Within r2SCAN+rVV10, HgGeTe (space group P3m1) is found to have a mean phonon frequency (Hg) of 49 cm-1, a mean phonon frequency (Ge) of 111 cm-1 and a mean phonon frequency (Te) of 90 cm-1. Within r²SCAN, dmitryivanovite (Al₂CaO₄) is found to have a hydrostatic bulk modulus of 85.9 GPa. Within r2SCAN+rVV10, InLa₂MnSe₅ (space group #36) is found to have a magnetic moment of 0.00 μB/atom. BaF₆Ir (space group #166) was studied in SOGGA, where its magnetic moment equals 0.12 μB/atom. Within r2SCAN+rVV10, the (111) facet of dry ice (CO₂) is found to have a surface energy of 0.13 J/m2. Within r2SCAN+rVV10, C₇H₈N₂O₂ (space group #2) is found to have an elastic constant (C11) of 18.8 GPa, an elastic constant (C12) of 12.1 GPa, an elastic constant (C13) of 7.7 GPa, an elastic constant (C22) of 20.2 GPa, an elastic constant (C23) of 8.5 GPa and an elastic constant (C33) of 24.4 GPa. Within LDA, the (110) facet of Pd₃Se (space group #82) (14.3-Å-thick slab) (remark: doubtful: it includes the strain energy of another functional's geometry) is found to have a surface energy of 1.59 J/m2. Within r2SCAN with HSE06 band edges, a Ti-on-Sr antisite defect in tetragonal O₃SrTi (space group #140) (remark: further charges may be stable; By its imaginary polar vibration the perfect crystal would distort at 0 K, and these numbers are for the undistorted form) is found to have a zero phonon line (hole capture at charge +1) of 2.74 eV, a relaxation energy (hole capture at charge +1) of 0.79 eV, a mean phonon energy (hole capture at charge +1) of 70 meV, a lower bound on the Huang Rhys factor (hole capture at charge +1) of 11.3, a classical barrier to nonradiative capture (hole capture at charge +1) of 1.19 eV and an emission peak if radiative (hole capture at charge +1) of 1.94 eV. YIr12B6 (space group R-3m) was studied in r²SCAN, where its unscreened plasma energy of free electrons equals 2.75 eV, its sunlight absorbed by an opaque piece equals 42 %, its daylight through a 10 nm film equals 15 %, its width of hyperbolic range equals 0.00 eV and its mean interband ε2 from 800 to 2500 nm equals 36. Within r²SCAN, Au₃La₂Zn₅ (space group #72) is found to have a nearest neighbours (Zn–Zn) of 2.54 Å, a nearest neighbours (Au–Zn) of 2.57 Å and a nearest neighbours (La–Au) of 3.26 Å. As₂Ba₂Mg₂O (space group #12) was studied in r2SCAN shifted to the HSE06 gap, where its refractive index at long wavelengths equals 2.65, its electronic permittivity equals 7.02, its refractive index at 589 nm equals 3.01, its birefringence at long wavelengths equals 0.086, its birefringence at 589 nm equals 0.147 and its onset of direct absorption at 1 per μm equals 2.33 eV. BiHfO₆Sn (space group #102) was studied in r²SCAN, where its wavelength (dip in reflectance) equals 420 nm and its reflectance (dip in reflectance) equals 10 %. Within rMS-RPBEl, a freestanding sheet of I₂Mg₂Se (space group #166) (number of layers: 2) is found to have a surface electron affinity of 3.01 eV. La₂Pt₃RuSi₄ (space group #115) was studied in r²SCAN, where its elastic constant (C11) equals 270 GPa, its elastic constant (C12) equals 101 GPa, its elastic constant (C13) equals 110 GPa, its elastic constant (C33) equals 232 GPa, its elastic constant (C44) equals 90.2 GPa and its elastic constant (C66) equals 81.0 GPa. SrPtIn4 (space group Cmcm) was studied in r²SCAN, where its states at the Fermi level per eV per atom of its element (Sr 4d) equals 0.30, its states at the Fermi level per eV per atom of its element (Pt 5d) equals 0.18, its states at the Fermi level per eV per atom of its element (In 5s) equals 0.061 and its states at the Fermi level per eV per atom of its element (In 5p) equals 0.28. The (100) facet of S₅Sc₄Se (space group #12) (Sc termination above 2 S, from the bulk band edges) was studied in HSE06, where its surface electron affinity equals 4.89 eV. Within r²SCAN, PrRh₂Si₂ (space group #139) is found to have a states at the Fermi level of 0.51 per eV per atom. Within r²SCAN, Cu₆GaGe (space group #25) is found to have an interband ε2 (0.5 eV) of 101, an interband ε2 (0.75 eV) of 45, an interband ε2 (1 eV) of 21, an interband ε2 (1.25 eV) of 11, an interband ε2 (1.5 eV) of 6.9 and an interband ε2 (2 eV) of 6.3. Co₂Ga₄Rh (space group #139) was studied in r²SCAN, where its electrons per atom (filled shells, Ga 4p) equals 2.2 and its band centre from the Fermi level (filled shells, Ga 4p) equals -4.42 eV. Within PBEsol, F₆InLa (space group #148) is found to have a lowest optical phonon at the zone centre (negative if imaginary) of 26.96 cm⁻¹, a mean electronic relative permittivity of 2.083, a long-wavelength refractive index (mean over directions) of 1.443 and a birefringence (extraordinary less ordinary index) of 0.001. Within r²SCAN, Ir₃Ti on Al₂O₃ (remark: a learned potential made the glass; this method failed a lab check: effective work function on HfO₂) is found to have an effective work function of 4.66 eV. Ba4Sn2F (space group I4/mmm) was studied in r²SCAN, where its colour CIELAB (L*) equals 65, its colour CIELAB (a*) equals 2, its colour CIELAB (b*) equals 5 and its colour CIELAB (C*) equals 5. Within HSE06, a neutral Pt vacancy in a sheet of MnPt3O8 (36-atom cell, from the pure elements) (remark: not the ground state; doubtful: it includes the strain energy of another functional's geometry) is found to have a formation energy of 6.04 eV. O₈PtS₂ (space group #14) was studied in r2SCAN+rVV10, where its formation energy equals -1.01 eV/atom. orthorhombic InGaN₂ (100) [wurtzite (11-20)]/cubic ZnSe (100) was studied in r2SCAN+rVV10 with HSE06 band edges, where its valence offset (film less substrate) equals 0.21 eV and its conduction offset (film less substrate) equals -0.54 eV. Br₄I₂MgScTl (space group #5) was studied in r²SCAN, where its lowest optical phonon at the zone centre (negative if imaginary) equals 29.76 cm⁻¹, its mean electronic relative permittivity equals 3.865 and its long-wavelength refractive index (mean over directions) equals 1.966. Cl₅CuRbTl₂ (space group #140) was studied in r2SCAN+rVV10, where its magnetisation equals 0.048 T and its spin polarisation at Fermi level equals -86 %. F₆GaNiPd (space group #15) (at 300 kelvin) was studied in r2SCAN+U, where its frequency below which heat is carried in 100 nm grains (50%) equals 57 cm-1 and its frequency below which heat is carried in 100 nm grains (90%) equals 197 cm-1. Within r2SCAN+U, CsF₆FeIn (space group #5) is found to have a distance to the valence top of the other spin of 1.95 eV. Within r2SCAN shifted to the HSE06 gap, BaP₃ (space group #12) is found to have a computed onset above band gap of 0.50 eV, an onset of direct absorption at 10 per μm of 2.13 eV, a direct absorption at 589 nm of 9.6 per μm and an efficiency of an ideal solar cell 0.5 μm thick by direct absorption of 10.5 %. Experiment gives undoped Nb2O5 (amorphous) a band gap of 3.4 eV. Y substituting for Nb in B-Nb₂O₅ (space group #15) (site fraction 1/8) was studied in SCAN, where its computed widest gap near the Fermi level equals 1.775 eV and its computed gap between filled and empty levels equals 0.000 eV. CsF₃MnO₃P (space group #4) was studied in r2SCAN+U, where its shear modulus equals 19.2 GPa, its Young's modulus equals 48.4 GPa, its Poisson ratio equals 0.26, its density equals 3.77 g/cm³, its hydrostatic bulk modulus equals 31.7 GPa and its universal anisotropy index equals 0.56.